Calculated properties

compound  space group  method  remark  magnetic moment [μB per formula unit]
Zn₂MnI₆  C2/m  r2SCAN+U+rVV10  -  0.00
Ti3Al2  R-3m  WC  -  0.87
Mg₂NiO₃  Immm  HSE06 hybrid DFT  -  0.00
Heusler Cu₂NiSn  -  PBE0  -  0.00
Mg2NF  I41/amd  r2SCAN meta-GGA  -  0.00
Co₃GaAlIn₂  C2/m  r2SCAN meta-GGA  another spin order may be lower  1.44
Ca₃Bi₂  P3̄m1  r2SCANh  -  0.00
Ba₂OSe  Pmmn  r2SCAN+rVV10  -  0.00
Ti₃Co₂H₂  I4/mmm  r2SCAN meta-GGA  -  1.91
Ni3V2O8  Cmce  HSE06 hybrid DFT  the magnetic order is undecided  2.00
LiSi3As3  Pnma  r2SCAN+rVV10  -  0.00
Sc5FeTe6  P-31m  PBEsol+SOC  another spin order may be lower  2.70